| crystal | symmetry | functional | real part of the dielectric function at 633 nm | imaginary part of the dielectric function at 633 nm |
|---|---|---|---|---|
| La3Si4 | Immm, no. 71 | r²SCAN | 1.1 | 16 |